Simulation summary

* pyrargyrite (Ag3SbS3): r2SCAN + spin-orbit coupling spin splitting ΔEVB 0.00 meV, conduction-band spin splitting 7 meV, conduction-band spin-splitting coefficient α 0.28 eV Å
* C8H6O5Pb (P21/c): r2SCAN+rVV10 electron eff. mass (9° off the (100) normal) 1.0 m_e, me*[010] 3.5 m_e, electron effective mass at 9° from the c axis 18 m_e
* Ga2 Ti1 V1 (P4/mmm): r2SCAN meta-GGA modulus of elasticity in shear 77.4 GPa, modulus of elasticity 192 GPa, Poisson's ratio 0.24, crystallographic density Dx 6.67 g/cm3, inverse volume compressibility 122 GPa, universal elastic anisotropy (AU) 1.3
* Cs4 Np3 O12 Tl1 (Im-3m): HSE06 hybrid DFT calculated electronic band gap 2.59 eV
* Ca6 Se8 Zr1 (Fm-3m), under 2 GPa pressure: r2SCAN meta-GGA (remark: without LO-TO splitting) maximum zone-center phonon frequency (no LO-TO splitting) 274 cm^-1
* Ba3 Ga2 Sr2 (C2/m): r2SCAN meta-GGA d ln M/d ln V 0.31, inverse volume compressibility 14.9 GPa
* Cu1 Ga1 Ge2 Sr1 (I-4m2): r2SCAN meta-GGA small-sphere absorption in water over the 400–700 nm range 12 μm²/μm³, small-sphere absorption in water over the 700–1350 nm range 6.2 μm²/μm³
* Cu3 S2 Te2 V1 (Cmm2), T/K = 600: r2SCAN meta-GGA 50% quantile of the κL-weighted phonon frequency distribution for a 100 nm grain size 45 cm^-1, 90% quantile of the κL-weighted phonon frequency distribution for a 100 nm grain size 73 cm^-1
* AgAuGa2Se8 (P-1): r2SCAN+SOC electronic density of states near the Fermi level (within about 0.4 eV) 0.351 states/eV per atom
* Pu3 S8 Sn1 Tl3 (R-3m): r2SCAN+rVV10 magnitude of the Pu spin magnetic moment with spin-orbit coupling 4.43 μ_B
* Ba2CaIn2O6 (I4/mmm): r2SCAN meta-GGA Ca quadrupolar coupling constant CQ (absolute value) 0.283 MHz, highest-frequency Ca NQR line 0.061 MHz, EFG tensor eigenvalue Vzz for In 8.67 ×10²¹ V/m², EFG asymmetry (In) 0.00, In quadrupolar coupling constant CQ (absolute value) 162 MHz, highest-frequency In NQR line 27.0 MHz
* As4 Be2 Pb1 Sn1 (I-4), under 4 GPa pressure: r2SCAN meta-GGA (remark: doubtful: the gap is so narrow that the bands may be crossed or inverted) calculated direct gap Eg,dir 0.443 eV
* Ba1 Ge4 O9 (P321), oxygen interstitial (O(i)): DD-RSH-CAM E(2+/+) - E_VBM 3.19 eV, E_CBM - E(2+/+) 4.09 eV, E(+/0) - E_VBM 3.24 eV, E_CBM - E(+/0) 4.04 eV, E(0/2-) - E_VBM 4.82 eV, E_CBM - E(0/2-) 2.46 eV
* maricite-type AgMgVO4, interstitial hydrogen atom (H(i)): r2SCAN with HSE06 band edges no-phonon line energy for hole trapping by the defect in charge state 0 2.76 eV, reorganization energy for hole capture by the q = 0 defect 0.70 eV, average phonon energy for hole capture in charge state 0 77 meV, lower bound on the Huang–Rhys factor S for hole capture in charge state 0 9.1, classical hole capture barrier (q = 0) 1.50 eV, emission peak energy for radiative hole capture in charge state 0 2.06 eV
* Si, pair made of nitrogen at a substitutional site and antimony at a substitutional site (N(Si)–Sb(Si)): HSE06 hybrid DFT net spin moment at charge 0 0 μ_B
* CH6CaN2O10Re2 (P-1): r2SCAN+rVV10 CBM effective mass 19.00 m_e
* Mn3GeB (Pm-3m), (310) surface: r2SCAN meta-GGA work function Φ 4.20 eV
* Ca1 P2 Zn2 (P-3m1), T/K = 600: r2SCAN meta-GGA lattice thermal conductivity 3.0 W/m-K, lattice thermal conductivity without isotope scattering 3.0 W/m-K, polycrystalline lattice thermal conductivity (100 nm grain size) 2.2 W/m-K, lattice thermal diffusivity 1.4 mm²/s, CV per unit volume 2.13 MJ/(m³ K), specific-heat-weighted anharmonic phonon linewidth in percent of frequency 5.2
* olivine-type NaGdGeO4, T/K = 600: r2SCAN meta-GGA wavenumber below which vibrational modes carry 50% of the heat current 51 cm^-1, wavenumber below which vibrational modes carry 90% of the heat current 153 cm^-1
* Al1 C6 Ta5 (C2/m): r2SCAN meta-GGA average volume per atom 10.9 Å³/atom
* chalcopyrite-type CuPN2, cadmium-on-copper substitution (Cd(Cu)), reservoirs: phases into which the host would decompose: r2SCAN with HSE06 band edges (remark: further charges may be stable) defect formation energy ΔHD,q (q = +1, EF = EV) 0.37 eV, defect formation energy ΔHD,q (q = -1, EF = EV) 7.49 eV
* LaRh4Ir2 (I4/mmm): r2SCAN meta-GGA product of resistivity and electron mean free path along the least favourable axis 9.99 ×10⁻¹⁶ Ω m²
* Hg1 Te2 Zn1 (I-42d): HSE06 hybrid DFT calculated smallest direct gap 1.05 eV, calculated electronic band gap Eg with SOC included 0.75 eV, calculated smallest same-k valence-to-conduction gap with SOC 0.75 eV
* C4 Hf1 Nb3 (Cmmm): r2SCAN meta-GGA λ at the reflectance dip 480 nm, minimum reflectance of the dip 33 %
* Dy1 S2 Tl1(0001) (R-3m): r2SCAN+rVV10 (remark: 4f levels left out) surface ionization energy 4.49 eV
* Bi1 Cl1 Te1 (P6_3mc): r2SCAN+rVV10 root-mean-square displacement of Bi along one axis at 298 K 0.126 Å, root-mean-square displacement of Te along one axis at 298 K 0.120 Å, root-mean-square displacement of Cl along one axis at 298 K 0.141 Å
* Ac1 O6 Tm1 W1 (P312), vacant oxygen site (Va(O)): r2SCAN with HSE06 band edges (remark: further charges may be stable) no-phonon line energy for hole trapping by the defect in charge state +1 3.48 eV, reorganization energy for hole capture by the q = +1 defect 1.36 eV, average phonon energy for hole capture in charge state +1 54 meV, lower bound on the Huang–Rhys factor S for hole capture in charge state +1 25.2, classical hole capture barrier (q = +1) 0.82 eV, emission peak energy for radiative hole capture in charge state +1 2.12 eV
* Pt1 Ti1 Zn2 (F-43m): r2SCAN meta-GGA 450 nm reflectance 43 %, 550 nm reflectance 50 %, 633 nm reflectance 57 %, 650 nm reflectance 58 %
* Ca1 Cu4 Ga2 Zn1 (R-3m): r2SCAN meta-GGA CIE 1976 lightness 89, CIE a* -1, CIELAB yellow-blue coordinate b* 22, C*ab 22
* Ag1 Au1 Se2 (C2/m): r2SCAN meta-GGA small-sphere absorption in water over the 400–700 nm range 17 μm²/μm³, small-sphere absorption in water over the 700–1350 nm range 2.7 μm²/μm³
* Pd/InAs (110) stack: r2SCAN meta-GGA interfacial energy per unit area (γ_int) -1.30 J m-2
* Bi2 F2 O9 Rb2 Se3 (Cm), chlorine-on-oxygen substitution (Cl(O)), 4b position, fractional coordinates 0.31, 0.22, 0.04, optimal growth conditions for forming the defect: r2SCAN with HSE06 band edges (remark: further charges may be stable) defect formation energy ΔHD,q (q = +1, EF = EV) -0.42 eV, defect formation energy ΔHD,q (q = 0, EF = EV) 1.62 eV, defect formation energy ΔHD,q (q = -1, EF = EV) 4.24 eV